First-principles data

According to r2SCAN+rVV10, Rb2SrCl6 [C2/m] has a cell volume V of 560.7 Å³ and a number of formula units Z of 2.
According to r²SCAN, Ti₄O₇ [P1̄] has a cell volume V (22 atoms) of 232.1 Å³.
According to GGA-PBEsol, InSc₂LuN₄ [P2/m] has a cell volume V of 96.27 Å³ and a number of atoms in the cell of 8.
According to EAM (force field), CuNi₂ [I4/mmm] has a cell volume V of 83.12 Å³ and a number of atoms in the cell of 6.